Compound  Space group  Theory  Result
Mn15Co4Ga  P4/mmm  DFT (r2SCAN)  crystal density 7.07 g cm⁻³; signed distance to the hull of all other phases (positive above) 82 meV per atom; energy of cohesion 3.60 eV/atom; N(EF) 0.76 per eV per atom
RbAs  P212121, #19  DFT (r2SCAN)  crystal density 3.81 g cm⁻³; signed distance to the hull of all other phases (positive above) -18 meV per atom; energy of cohesion 2.38 eV/atom